Sc$_{5}$Co$_{4}$Ni (P4/mmm) | DFT (r2SCAN) | interband contribution to ε$_{2}$ at 0.5 eV 21 | interband contribution to ε$_{2}$ at 0.75 eV 24 | interband contribution to ε$_{2}$ at 1 eV 22 | interband contribution to ε$_{2}$ at 1.25 eV 16 | interband contribution to ε$_{2}$ at 1.5 eV 15 | interband contribution to ε$_{2}$ at 2 eV 13
La3Mg2Au3Sn (Amm2) | DFT (r2SCAN) | interband contribution to ε$_{2}$ at 0.5 eV 45 | interband contribution to ε$_{2}$ at 0.75 eV 37 | interband contribution to ε$_{2}$ at 1 eV 35 | interband contribution to ε$_{2}$ at 1.25 eV 33 | interband contribution to ε$_{2}$ at 1.5 eV 33 | interband contribution to ε$_{2}$ at 2 eV 20